Calculated properties

[r2SCAN+rVV10] BiHfSe (C2/m): width of the photon-energy range with hyperbolic dispersion = 0.39 eV, absorptive part ε2 of the interband dielectric function averaged from 800 to 2500 nm = 27
[r2SCAN] SrCu (Pnma): width of the photon-energy range with hyperbolic dispersion = 0.00 eV, absorptive part ε2 of the interband dielectric function averaged from 800 to 2500 nm = 34
[r2SCAN] Ba₅SrMg₆ (Immm): width of the photon-energy range with hyperbolic dispersion = 0.00 eV, absorptive part ε2 of the interband dielectric function averaged from 800 to 2500 nm = 22
[r2SCAN] Ca₈Cu₂In (C2/m): width of the photon-energy range with hyperbolic dispersion = 0.00 eV, absorptive part ε2 of the interband dielectric function averaged from 800 to 2500 nm = 40